DFT results

Task: estimate the DFT (r2SCAN) result for rhombohedral PbTl2Se2O8 in R-3m, rhombohedral.
Answer: lowest optical phonon frequency at Γ (imaginary shown as negative) -28.42 cm⁻¹, average electronic part of the relative permittivity 3.895, long-wavelength index of refraction (isotropic average) 1.974 and Δn (ne − no) -0.005

Task: estimate the AM05 result for antiperovskite Lu3AlC.
Answer: lowest optical phonon frequency at Γ (imaginary shown as negative) 80.63 cm⁻¹

Q: What does MACE-MPA-0 (machine-learned potential) give for orthorhombic Lu8AsPS4 in Amm2, orthorhombic?
A: The lowest optical phonon frequency at Γ (imaginary shown as negative) is -58.27 cm⁻¹.

Q: What does r²SCAN+rVV10 give for tetragonal V3Se2 in I4/mmm, tetragonal?
A: The lowest optical phonon frequency at Γ (imaginary shown as negative) is 62.78 cm⁻¹.

Task: estimate the EAM (force field) result for L1₂-ordered Pd3Ag.
Answer: lowest optical phonon frequency at Γ (imaginary shown as negative) 126.8 cm⁻¹

Q: What does vdW-DF-C09 give for tetragonal MgYZn2Pb in I-4m2, tetragonal?
A: The lowest optical phonon frequency at Γ (imaginary shown as negative) is 62.58 cm⁻¹.

Q: What does hybrid DFT (HSE06) give for Na2H2ClF3 in Pm (+4.5% biaxial strain in the (001) plane)?
A: The lowest optical phonon frequency at Γ (imaginary shown as negative) is 57.90 cm⁻¹.

Q: What does vdW-DF2 give for Heusler YAu2In in Fm-3m, cubic?
A: The lowest optical phonon frequency at Γ (imaginary shown as negative) is 64.74 cm⁻¹.

Q: What does DFT (r2SCAN) give for orthorhombic Ti2Cr in Cmcm, orthorhombic (uniaxial strain ∥ [010]: +2.4%, transverse dimensions constant)?
A: The lowest optical phonon frequency at Γ (imaginary shown as negative) is 111.2 cm⁻¹.

Q: What does WC give for MgO2 in Pa-3 (-3% uniaxial strain along [001])?
A: The lowest optical phonon frequency at Γ (imaginary shown as negative) is 208.2 cm⁻¹.

Q: What does PET-OMat-S (machine-learned potential) give for tetragonal Ta4NiCo in I422, tetragonal?
A: The lowest optical phonon frequency at Γ (imaginary shown as negative) is 96.67 cm⁻¹.

Task: estimate the r²SCAN+D4 result for tetragonal BeTe in P42/mnm, tetragonal.
Answer: lowest optical phonon frequency at Γ (imaginary shown as negative) 21.22 cm⁻¹, average electronic part of the relative permittivity 6.551, long-wavelength index of refraction (isotropic average) 2.559 and Δn (ne − no) -0.049
Measurements on BeTe (F-43m) find a refractive index of 2.65 (at 589 nm). Measurements on BeTe (zinc blende, F-43m) find an electronic permittivity of 7 (298 K, infrared reflection).

Task: estimate the DFT (r2SCAN) result for Ag2CdGeS4 in I-4 (+2.25% biaxial strain in the (001) plane, other dimensions held).
Answer: lowest optical phonon frequency at Γ (imaginary shown as negative) 31.77 cm⁻¹

Task: estimate the DFT-PBEsol result for monoclinic VNiSi in C2/m, monoclinic.
Answer: lowest optical phonon frequency at Γ (imaginary shown as negative) 152.2 cm⁻¹, electron-phonon mass enhancement parameter λ 0.359 and mean free path le of conduction electrons at room temperature 3.755 nm

Task: estimate the SevenNet-l3i5+D3(BJ) (machine-learned potential) result for tetragonal GdOF in P4/nmm, tetragonal.
Answer: lowest optical phonon frequency at Γ (imaginary shown as negative) 79.32 cm⁻¹

Q: What does DFT-PBEsol give for monoclinic LuVS4 in C2/c, monoclinic?
A: The lowest optical phonon frequency at Γ (imaginary shown as negative) is 41.52 cm⁻¹.

Q: What does DFT-PBEsol give for MnNi3Ga2 in P-3m1 (-1.5% biaxial strain in the (0001) plane)?
A: The lowest optical phonon frequency at Γ (imaginary shown as negative) is 102.9 cm⁻¹.

Q: What does SevenNet-0 (machine-learned potential) give for monoclinic Hg3SSeTe in Cm, monoclinic?
A: The lowest optical phonon frequency at Γ (imaginary shown as negative) is 19.00 cm⁻¹.

Task: estimate the DFT (r2SCAN) result for wurtzite CdTe in P63mc, hexagonal (+1% biaxial strain parallel to (11-20)).
Answer: lowest optical phonon frequency at Γ (imaginary shown as negative) 29.16 cm⁻¹

Task: estimate the hybrid DFT (HSE06) result for tetragonal MoCo4Al3 in P4/mmm, tetragonal.
Answer: lowest optical phonon frequency at Γ (imaginary shown as negative) 183.0 cm⁻¹

Q: What does DFT-PBEsol give for orthorhombic Ti4Pt4Pb3Si in Pmm2, orthorhombic?
A: The lowest optical phonon frequency at Γ (imaginary shown as negative) is 61.03 cm⁻¹.

Task: estimate the SevenNet-0 (machine-learned potential) result for rhombohedral ordered In0.5Ga0.5As0.25P0.75 in R3m, rhombohedral (at 1 gigapascals).
Answer: lowest optical phonon frequency at Γ (imaginary shown as negative) 20.77 cm⁻¹

Q: What does DFT (LDA) give for CH4 in I-43m (remark: doubtful: the pseudopotential, basis or grid may have caused an error)?
A: The lowest optical phonon frequency at Γ (imaginary shown as negative) is 214.1 cm⁻¹.

Q: What does DFT (r2SCAN) give for monoclinic Cu2HgTiSSe3 in Cm, monoclinic (shear strain of +1.5% between the [001] and [010] directions)?
A: The lowest optical phonon frequency at Γ (imaginary shown as negative) is 34.50 cm⁻¹.